[vdW-DF3-opt1] Sr2AuAs in No. 166: cell volume V (hexagonal axes) = 370.9 Å³, number of atoms in the cell = 12
[vdW-DF3-opt2] GaCl in No. 225: cell volume V = 217.0 Å³, number of atoms in the cell = 8
[HSE06] Ca10InNb5O24 in No. 1: cell volume V (Z = 1) = 508.4 Å³
[HSE06] LuInO3 in No. 161: cell volume V (hexagonal axes) = 396.9 Å³, number of formula units Z = 6